First-principles data

At the r²SCAN+rVV10 with HSE06 band edges level, substitutional Gd on the Ni site in O1-NiO2 shows a number of unpaired electrons outside 4f shells in charge state +2 of 3, a number of unpaired electrons outside 4f shells in charge state +1 of 2, a number of unpaired electrons outside 4f shells in charge state 0 of 1 and a number of unpaired electrons outside 4f shells in charge state -1 of 0.00.
According to r²SCAN with HSE06 band edges, substitutional Tb on the Ge site in α-quartz GeO2 (remark: further charges may be stable) has a number of unpaired electrons outside 4f shells in charge state +3 of 0.00, a number of unpaired electrons outside 4f shells in charge state +2 of 1, a number of unpaired electrons outside 4f shells in charge state 0 of 1 and a number of unpaired electrons outside 4f shells in charge state -1 of 0.00.